Simulation summary

Formula & Space group & System & Functional & Result \\
\hline
indium monobismuthide (InBi) & No. 129 & - & r2SCAN+rVV10 & barrier to sliding 16.53 meV/Å²; barrier to sliding, at the harder gap if there are two 16.53 meV/Å² \\
La$_{2}$SiO$_{5}$ (010)/P (010) & - & - & r2SCAN+rVV10 & work of separation 0.421 J/m²; shortest distance across 1.82 Å; interface dipole -0.673 eV \\
Ca6AuBi5 & Cmmm & - & r2SCAN+rVV10 & resistivity times mean free path along worst axis 22.1 ×10⁻¹⁶ Ω m² \\
InTiRh$_{2}$ & No. 139 & - & r²SCAN & permittivity at 633 nm (ε1) 10; permittivity at 633 nm (ε2) 25 \\
Al$_{4}$Ag & No. 139 & - & r²SCAN & computed band gap 0.00 eV \\
VGaZnO$_{4}$ & No. 12 & - & r2SCAN+U and HSE06 & electronic permittivity 4.02; ionic permittivity 6.90; refractive index 2.01; birefringence 0.081; reflectance below the gap 0.112; electronic polarisability 8.83 Å³ per formula unit \\
Ce2OsN3 & Immm & 189Os Mössbauer spectrum & r²SCAN & isomer shift against a source of ¹⁸⁹Ir (Os) -0.36 mm/s \\
BiSnSbO6 & P312 & - & r2SCAN shifted to the HSE06 gap & refractive index at long wavelengths 2.10; electronic permittivity 4.39; refractive index at 589 nm 2.16; birefringence at long wavelengths 0.023; birefringence at 589 nm 0.018; Abbe number 23 \\
W$_{2}$Ba$_{3}$O$_{9}$ & No. 167 & - & r2SCAN shifted to the HSE06 gap & onset of direct absorption at 1 per μm 5.24 eV; computed onset above band gap 0.20 eV; onset of direct absorption at 10 per μm 5.41 eV; direct absorption at 589 nm 0.00 per μm; efficiency of an ideal solar cell 0.5 μm thick by direct absorption 0.0 % \\
Ra2NbF8 & Cm & - & HSE & sizes of the largest moments within atomic spheres (Nb) 0.50 μB \\
InGa3 & Cmcm & - & r²SCAN & permittivity at 633 nm (ε1) -51; permittivity at 633 nm (ε2) 32 \\
Hg$_{2}$H$_{3}$F$_{3}$O$_{2}$ & No. 4 & - & r2SCAN+rVV10 & energy of formation -1.26 eV/atom \\
RuNi$_{4}$Mo & No. 12 & - & r²SCAN & volume 11.8 Å³/atom \\
Fe$_{4}$Mn$_{2}$Ge$_{2}$C & No. 69 & - & r2SCAN + SOC & orbital moments (spins along b, C) 0.001 μB \\
Co$_{2}$NbMg & No. 123 & - & r²SCAN & net moment 0.36 μB/atom \\
Ti$_{2}$FeMnO$_{6}$ & No. 1 & - & r2SCAN+U & elastic constant (C24) 9.2 GPa; elastic constant (C25) -1.3 GPa; elastic constant (C26) 0.6 GPa; elastic constant (C34) 0.7 GPa; elastic constant (C35) -9.2 GPa; elastic constant (C36) 0.3 GPa \\